Zr₄Mn₄Si₇ (I4/mmm) was studied in DFT-r2SCAN, where its field gradient Vzz (Mn) equals -2.67 ×10²¹ V/m², its field gradient's asymmetry (Mn) equals 0.54, its quadrupole coupling size (Mn) equals 21.3 MHz and its highest NQR line (Mn) equals 6.08 MHz.
Within DFT-PBEsol, BiAlO₃ (P4mm) (at 5 GPa) is found to have a lowest optical phonon at the zone centre (negative if imaginary) of -74.54 cm⁻¹.
C₆H₆KNaO₇ (P1̄) was studied in r2SCAN+rVV10, where its computed band gap equals 5.2 eV.
Within SOGGA, Fe6CoNi3 (Amm2) (remark: doubtful: the cell and its end members may not have kept one structure) is found to have an energy of mixing from Fe3Co2 and Fe3Ni2 in the Fmmm structure of 20.17 meV/atom.
Zr₄VC₃N₂ (R3̄m) was studied in SG4, where its formation energy equals -1.2 eV/atom.
Within vdW-DF-cx, NbTe3 (Cmcm) is found to have a barrier to sliding of 12.09 meV/Å² and a barrier to sliding, at the harder gap if there are two of 12.09 meV/Å².
Sn₆GePb₅ (P3m1) was studied in WC (remark: doubtful: it includes the strain energy of another functional's geometry), where its formation energy equals 0.2 eV/atom.
Within DFT-PBEsol, Ti2RuNiAl2 (P-6m2) is found to have a lowest optical phonon at the zone centre (negative if imaginary) of -67.53 cm⁻¹.